DFT results

PrPdSn [P-62m] by r2SCAN (remark: 4f levels left out) => calculated band gap 0.0 eV
Na2CaP2S6·8H2O [C2/c], H vacancy, site 8f at 0.14 0.5 0.8, in equilibrium with the phases into which the crystal would decompose by r2SCAN+rVV10 with HSE06 band edges => formation energy at the VBM for charge state +1 0.78 eV, formation energy at the VBM for charge state 0 2.60 eV, formation energy at the VBM for charge state -1 3.78 eV
HfNb<sub>2</sub>Mo [Immm] by r2SCAN => bare Drude plasma energy 6.01 eV, smallest principal value of unscreened ħω_p 5.31 eV, lowest plasmon energy ħω_pl 10.44 eV, localised surface plasmon Q factor (−ε<sub>1</sub>/ε<sub>2</sub>) for 633 nm light 0.03, total solar absorptance of an opaque surface 36 %, visible light transmission (VLT) through a 10 nm film 20 %
MnPtTe [R3m], uniaxial strain ∥ [1-100]: -0.5% by HSE06 => magnetization M 0.0 μB/atom
MnCr<sub>3</sub>Se<sub>8</sub> [R-3m] by r2SCAN+rVV10 (remark: has imaginary modes) => min. phonon freq. (imag. as negative) -53 1/cm, phonon cut-off frequency ν<sub>max</sub> 272 1/cm
Cd2SnSiP4 [I-4], (100) surface, 14.4 Å film by r2SCAN => E<sub>surf</sub> 0.9 J m-2
Ni<sub>15</sub>Zn<sub>4</sub>As [P4/mmm] by r2SCAN => median-to-maximum ratio of the plasma frequencies along the three principal axes 1, total solar absorptance of a smooth, flat surface 31 %, visible light transmittance of a film 200 nm thick 0.00 %, localised surface plasmon Q factor (−ε<sub>1</sub>/ε<sub>2</sub>) for 555 nm light 0.70, spectral reflectance at 555 nm 68 %, reflectance difference between polarizations at 555 nm 1 points
columbite-type magnesium niobate, substitutional Pm impurity at the Mg site by HSE06 (remark: further charges may be stable; 4f levels left out) => (+/0) thermodynamic transition level above the valence band edge 4.40 eV, (+/0) thermodynamic transition level below the conduction band edge 0.91 eV
gadolinium monosilicide [Pnma] by r2SCAN+rVV10 => spin moment of gadolinium 7.20 μB
BaCu<sub>2</sub>Si<sub>2</sub>O<sub>7</sub> [Pnma] by r2SCAN => hole eff. mass (b direction) 8.7 m0, m*<sub>h</sub>,∥c 9.7 m0, hole effective mass along [100] 34 m0
LaNi<sub>4</sub>Rh [Cmmm] by r2SCAN => ΔE<sub>f</sub> -0.3 eV per atom
Ga<sub>6</sub>NP<sub>4</sub>As [R3] by r2SCAN => ΔE<sub>f</sub> -0.4 eV per atom
amorphous SiO<sub>2</sub>/largely crystalline HfO<sub>2</sub> carrying 3.6×10¹⁴ cations/cm² of Ca oxide as a layer by r2SCAN with HSE06's opening (remark: a learned potential made the glass; this method failed its lab check) => calculated band gap E<sub>g</sub> of the slab 4.924 eV
TiVO4 [Pmc21], on the lattice of NbVO4 by PBEsol+DMFT => largest long-lived d-shell local moment in the paramagnetic state 0.962 μB, max. d-shell μ<sub>inst</sub> 1.565 μB
K<sub>6</sub>MnS<sub>4</sub>(11-20) surface [P6<sub>3</sub>mc], top layer K, then KS, from the bulk band edges by HSE06 => surface electron affinity χ 0.2 eV
C<sub>13</sub>H<sub>9</sub>NO<sub>3</sub> [P-1] by r2SCAN+rVV10 shifted to the HSE06 gap => calculated E<sub>onset</sub> − E<sub>g</sub> 0.00 eV, lowest photon energy with direct absorption coefficient α<sub>dir</sub> ≥ 10 μm⁻¹ 3.22 eV, α at 589 nm (direct transitions only) 0.00 per μm, theoretical maximum power conversion efficiency of a 0.5 μm thick solar cell from direct absorption 2.7 %